Calculated properties

ScNb2O6 (No. 136) / r²SCAN / site magnetic moment (max.) 0.19 μ_B / magnetization 0.00 T / Fermi-level spin polarization magnitude 0.00 % / energy by which FM order is favored over the best competing order -10 meV per magnetic atom
Au2CoSn (No. 216) / GGA-PBEsol / electronic density of states near the Fermi level (within about 0.2 eV) 0.848 states/eV per atom / mean Fermi speed 3.684 10⁵ m/s / spin polarization around the Fermi energy -44.84 % / largest on-site spin moment 1.173 μ_B / energy relative to the P4/mmm phase -36.38 meV per atom
AgCu2MnS4 (I-42m) / HSE / computed energy gap for one spin direction 3.30 eV
ferric titanate (No. 36) / r2SCAN+U / separation of the two highest valence bands in the VBM spin channel 0.00 eV
P-6m2 WN(10-10) on P-4m2 CdZnTe2(001) [zincblende (100)] / r2SCAN+rVV10 / minimum atom–atom distance between film and substrate 2.19 Å / interface dipole Δ -0.302 eV
Na2CaPbBr6 (No. 146) / r2SCAN+rVV10 shifted to the HSE06 gap / direct absorption edge (α = 1 μm⁻¹) 4.84 eV / computed energy difference ΔE (absorption onset minus band gap) 0.02 eV / direct absorption edge (α = 10 μm⁻¹) 4.97 eV / direct-transition absorption coefficient α(589 nm) 0.00 per μm / ideal solar conversion efficiency of a 0.5 micron thick PV cell without phonon-assisted absorption 0.0 %
La2AsO2 (No. 136), ISPIN = 1 / r²SCAN / E_f -2.94 eV/atom
YPdCd4 (No. 216) / GGA-PBEsol / lowest q = 0 optical phonon frequency ν_opt (minus sign if imaginary) -29.67 cm-1
P63/mcm Zr5Ge3(10-10) on R-3c LaAlO3(01-12) / r2SCAN+rVV10 / minimum atom–atom distance between film and substrate 2.03 Å
ScInTeS5 (No. 1) / HSE / computed electronic band gap 2.43 eV
BaAg4F12 (No. 229) / r²SCAN / magnetic moment per atom 0.00 Bohr magnetons per atom
Bi4SeS2 (No. 166) / HSE / computed E_gap with SO coupling 0.00 eV
AuGaSe2 (No. 122) / r²SCAN (remark: without LO-TO splitting) / highest optical phonon frequency at Γ 236 cm-1
UNpBr6 (No. 12) / r2SCAN+rVV10 shifted to the HSE06 gap / refractive index extrapolated to infinite wavelength 1.90 / high-frequency dielectric constant 3.61 / real part of the complex refractive index at 589 nm 1.98 / birefringence in the long-wavelength limit 0.105 / birefringence Δn at 589 nm 0.142 / direct absorption edge (α = 1 μm⁻¹) 2.51 eV
Rb3RhF7 (No. 8) / r²SCAN / Bader partial charge averaged over Rb sites 0.92 e / Bader partial charge averaged over Rh sites 2.02 e / Bader partial charge averaged over F sites -0.68 e
KMnThSe4 (P21/m) / r2SCAN+rVV10 / energy above the ground-state hull 77 meV per atom / E_coh per atom 4.52 eV/atom / calculated density 5.56 g/cm3 / formation energy with SOC -1.445 eV/atom